DFT results

Within r²SCAN, rhombohedral La3MnPt8 (space group R3m) is found to have an energy above hull of 68 meV/atom, a cohesive energy of 6.05 eV/atom, a states at Fermi level of 0.46 per eV per atom, an unenhanced Sommerfeld coefficient of 13.0 mJ/(mol K²), a density of 14.54 g/cm³ and a formation energy with spin-orbit coupling of -0.981 eV/atom.